DFT results

At the r2SCAN level, Co3RhAl4 (P4/mmm) shows a B_0 of 192 GPa.

According to r2SCAN, Ca3Zn2Si2 (C2/m) has an elastic tensor component C46 of 3.1 GPa.

According to r2SCAN+rVV10, AgNO2 (C2) has a shear modulus μ of 9.6 GPa, a tensile modulus of 26.9 GPa, a Poisson coefficient of 0.40, a mass per unit volume of 5.02 g/cm^3, a bulk modulus of elasticity of 37.5 GPa and a universal anisotropy index A^U of 28. Measurements on AgNO2 (orthorhombic, Imm2) find a density of 4.453 g/cm³ (299 K).

At the HSE06 level, YCl2 (P63/mmc) shows a theoretical band-gap energy of 1.02 eV.

According to r2SCAN+rVV10, CuYTe2 (P2/m, no. 10) has a copper electric field gradient (V_zz) of 1.22 ×10²¹ V/m², an EFG asymmetry (Cu) of 0.03, a magnitude of C_Q(Cu) of 6.47 MHz and a max. NQR freq. (Cu) of 3.24 MHz.

At the r2SCAN+rVV10 level, Bi2Ba5O2 (C2/m, no. 12) shows a shear modulus μ of 15 GPa and a tensile modulus of 38 GPa.

According to r2SCAN+rVV10, Y3HfBi5 (P63/mcm) has a centroid of the occupied Bi 6p PDOS (E_F = 0) of -2.81 eV.

At the DD-RSH-CAM level, the point defect V_F in β-yttrium fluoride (on the 8d position, fractional coordinates 0.17, 0.56, 0.88) (remark: further charges may be stable) shows a ZPL for capture of a valence-band hole (initial charge state 0) of 9.91 eV, a lattice relaxation energy for hole capture by the 0 charge state of 1.93 eV, an average phonon energy for hole capture in charge state 0 of 43 meV, a HR factor S, lower limit (h⁺ capture, charge state 0) of 44.5, a crossing-point barrier for nonradiative multiphonon hole capture by the center in charge state 0 of 8.22 eV and a peak photon energy emitted if hole capture by the 0 charge state is radiative of 7.98 eV.

According to PBE0, a F_O-La_Zr pair in zircon-type ZrSiO4 has a (+/0) charge transition level above the VBM of 0.62 eV.

According to r2SCAN+U, Mn5O8 (C2/m, no. 12) has a magnetization of 0.68 T.

According to r2SCAN+U, Ti3VSb2P6O24 (R3, no. 146) has a ΔE_f of -2.51 eV/atom.

At the HSE06 level, dicobalt silicide (P-62m, no. 189) shows a density of states N(E) averaged over approximately E_F ± 0.2 eV of 0.161 states/eV per atom, a spin polarization P close to the Fermi level of -23.18 % and a largest local magnetic moment (spin contribution) of 1.484 μB.